- ScInO3 (P6_3/mmc): WC unit cell volume 128.8 Å³, number of atoms in the cell 10
- CrFeNiO4 (Imma): r²SCAN unit-cell volume 283.1 Å³, number of atoms in the cell 28
- InMg5 (P-62m): PET-MAD-S 1.6 (machine-learned potential) unit-cell volume (6 atoms) 135.0 Å³
- Pt2TiS2Se4 (P3m1): LDA (remark: doubtful: it relaxed to a cell whose proportions differ from the given one's by over 8%) volume of the unit cell (Z = 1) 171.6 Å³
- NiSbSe4 (P2/m): revPBE conventional cell volume (Z = 1) 139.0 Å³
- AuCs2Cl (Fm-3m): r²SCAN volume of the unit cell (16 atoms) 605.4 Å³
- Cs2PtSb2 (Cmcm): HSEsol conventional cell volume 801.4 Å³, number of atoms in the cell 20
- NiTaB (Pnma): PBEsol conventional cell volume (Z = 4) 128.8 Å³